Calculated properties

r2SCAN gives platinum(III) oxide [P-1] a unit-cell volume (80 atoms) of 971.2 Å³.
PBEsol gives SnPbZrTiO6 [Pmm2] a unit-cell volume of 135.4 Å³ and a number of formula units Z of 1.
SCAN predicts that Ca4N2HBr [R-3m] has a unit-cell volume (hexagonal axes, 24 atoms) of 434.5 Å³.
PBEsol predicts that Ti2S [P63/mmc] has a unit-cell volume (6 atoms) of 93.15 Å³.
r2SCAN+rVV10 gives Li2HgBi [Fm-3m] a unit-cell volume (16 atoms) of 321.4 Å³.
rSCAN gives NbRhSi [F-43m] a unit-cell volume (12 atoms) of 203.2 Å³ and a volume per atom of 16.94 Å³.
r2SCAN+rVV10 predicts that CuAuTa2Se5 [P3m1] has a unit-cell volume of 186.4 Å³, a number of atoms in the cell of 9 and a volume per atom of 20.71 Å³.
HSE06 predicts that Bi2Si3O9 [P63/m] has a unit-cell volume (28 atoms) of 393.4 Å³.
MACE-MPA-0 (machine-learned potential) predicts that ZrCo2P2 [I4/mmm] has a unit-cell volume of 126.7 Å³ and a number of formula units Z of 2.
r2SCAN gives K4Ca4BiAs3 [I4mm] a unit-cell volume (24 atoms) of 846.1 Å³ and a volume per atom of 35.25 Å³.
MACE-MPA-0 (machine-learned potential) predicts that Pb2Hg2SeTe3 [R-3m] has a unit-cell volume (hexagonal axes) of 742.6 Å³, a number of formula units Z of 3 and a volume per atom of 30.94 Å³.
SCAN gives γ-Cu3Sn [Fm-3m] a unit-cell volume (16 atoms) of 221.9 Å³.
PET-OMat-S+D3(BJ) (machine-learned potential) predicts that In7GaP5As3 [P3m1] has a unit-cell volume of 415.7 Å³ and a number of formula units Z of 1.
r2SCAN predicts that Sr2Zn2Sb2O [P63/mmc] has a unit-cell volume of 338.7 Å³ and a number of atoms in the cell of 14.
PET-MAD-S 1.6 (machine-learned potential) gives normal spinel magnesium indium oxide a unit-cell volume (56 atoms) of 713.9 Å³.
PBE gives rhombohedral BaTiO3 [R3m] a unit-cell volume (hexagonal axes, 15 atoms) of 200.8 Å³.
MACE-MPA-0 (machine-learned potential) gives Ti2Sn [P63/mmc] a unit-cell volume (6 atoms) of 109.2 Å³ and a volume per atom of 18.20 Å³.
PBE predicts that LiAu2Sb2 [I4/mmm] has a unit-cell volume of 257.0 Å³, a number of atoms in the cell of 10 and a volume per atom of 25.70 Å³.
r2SCAN gives K2CO2(CO3) [Amm2] a unit-cell volume (18 atoms) of 260.8 Å³ and a volume per atom of 14.49 Å³.
r2SCAN gives MgLu2C2 [P-3m1] a unit-cell volume (5 atoms) of 75.58 Å³.
r2SCAN gives triiron aluminide [P63/mmc] a unit-cell volume (8 atoms) of 98.00 Å³.
r2SCAN predicts that Rh2HfSn [P63/mmc] has a unit-cell volume (8 atoms) of 141.7 Å³.
r2SCAN predicts that Cd3Zn3S5Se [P3m1] has a unit-cell volume of 275.2 Å³, a number of atoms in the cell of 12 and a volume per atom of 22.94 Å³.
r2SCAN gives CaLa2Ag6 [P6/mmm] a unit-cell volume (Z = 1) of 218.9 Å³ and a volume per atom of 24.32 Å³.
r2SCAN predicts that Ba3Cu2Ga [C2/m] has a unit-cell volume of 910.6 Å³, a number of atoms in the cell of 24 and a volume per atom of 37.94 Å³.
PBEsol predicts that Sm2Mg3Os [P4/mmm] has a unit-cell volume of 144.4 Å³ and a number of formula units Z of 1.
r2SCAN gives orthorhombic perovskite yttrium scandate a unit-cell volume of 245.4 Å³ and a number of formula units Z of 4.
r2SCAN predicts that IrPt3Sn4 [P-3m1] has a unit-cell volume of 160.6 Å³ and a number of formula units Z of 1.
BEEF-vdW predicts that MgSiP2 [Cm] has a unit-cell volume (16 atoms) of 339.8 Å³.
revTPSS predicts that hexagonal close-packed magnesium has a unit-cell volume of 45.22 Å³ and a number of atoms in the cell of 2.
PBEsol predicts that ZnAuSb [P63mc] has a unit-cell volume of 127.9 Å³, a number of formula units Z of 2 and a volume per atom of 21.31 Å³.
SevenNet-l3i5 (machine-learned potential) gives K2NaCuF6 [Fm-3m] (remark: not the ground state) a unit-cell volume of 584.2 Å³ and a number of formula units Z of 4.